{"formula": "tetragonal AlIn3Sb4", "sg": "I-42m, tetragonal", "case": "point defect Si_Al, Δμ at the growth limit of lowest defect ΔH_f", "xc": "r²SCAN+rVV10 with HSE06 band edges", "energy of formation for net charge +1 with the electron chemical potential at the VBM [eV]": 0.25, "energy of formation for net charge 0 with the electron chemical potential at the VBM [eV]": 1.08, "energy of formation for net charge -1 with the electron chemical potential at the VBM [eV]": 2.58}
{"formula": "triclinic CuY3O6", "sg": "P-1, triclinic", "case": "point defect Cu_i, equilibrated with the crystal's decomposition phases", "xc": "r²SCAN with HSE06 band edges", "remark": "further charges may be stable", "energy of formation for net charge +2 with the electron chemical potential at the VBM [eV]": -0.10, "energy of formation for net charge +1 with the electron chemical potential at the VBM [eV]": 1.38}
{"formula": "tetragonal Ti3ZrPb4O12", "sg": "I4mm, tetragonal", "case": "point defect Pb_Zr, Δμ at the growth limit of lowest defect ΔH_f", "xc": "r²SCAN with HSE06 band edges", "energy of formation for net charge -1 with the electron chemical potential at the VBM [eV]": 3.00, "energy of formation for net charge -2 with the electron chemical potential at the VBM [eV]": 4.68}
{"formula": "β-SrCN2", "case": "point defect Y_Sr, Δμ at the growth limit of lowest defect ΔH_f", "xc": "r²SCAN with HSE06 band edges", "energy of formation for net charge +1 with the electron chemical potential at the VBM [eV]": -2.16, "energy of formation for net charge -1 with the electron chemical potential at the VBM [eV]": 6.10}
{"formula": "K3PaSn2S6", "sg": "C2/m", "case": "K on Sn's site, in the growth that favours it most", "xc": "r²SCAN+rVV10 with HSE06 band edges", "energy of formation for net charge 0 with the electron chemical potential at the VBM [eV]": 0.74, "energy of formation for net charge -1 with the electron chemical potential at the VBM [eV]": 0.77}
{"formula": "BaYCuSe3", "sg": "Cmcm", "case": "Co on Cu's site, in the growth that favours it most", "xc": "r²SCAN+rVV10 with HSE06 band edges", "remark": "further charges may be stable", "energy of formation for net charge +1 with the electron chemical potential at the VBM [eV]": -0.63, "energy of formation for net charge 0 with the electron chemical potential at the VBM [eV]": 0.27}
{"formula": "sulvanite-type TaCu3S4", "case": "point defect Ta_Cu, Δμ at the growth limit of lowest defect ΔH_f", "xc": "r²SCAN with HSE06 band edges", "energy of formation for net charge +1 with the electron chemical potential at the VBM [eV]": 2.09, "energy of formation for net charge 0 with the electron chemical potential at the VBM [eV]": 3.50, "energy of formation for net charge -1 with the electron chemical potential at the VBM [eV]": 6.00, "energy of formation for net charge -2 with the electron chemical potential at the VBM [eV]": 9.38}
{"formula": "trigonal CaSr2O3", "sg": "P-3m1, trigonal", "case": "point defect O_i, Δμ at the growth limit of lowest defect ΔH_f", "xc": "r²SCAN with HSE06 band edges", "energy of formation for net charge +1 with the electron chemical potential at the VBM [eV]": 1.32, "energy of formation for net charge 0 with the electron chemical potential at the VBM [eV]": 1.87, "energy of formation for net charge -1 with the electron chemical potential at the VBM [eV]": 5.19, "energy of formation for net charge -2 with the electron chemical potential at the VBM [eV]": 7.96}